First-principles data

Within r2SCAN meta-GGA, MgAg2SiOSe3 (Cm) is found to have a volume of the unit cell (Z = 2) of 343.4 Å³.
Ru2CoAl3 (P4/mmm) was studied in HSE12, where its volume of the unit cell equals 74.82 Å³, its number of formula units Z equals 1 and its volume per atom equals 12.47 Å³.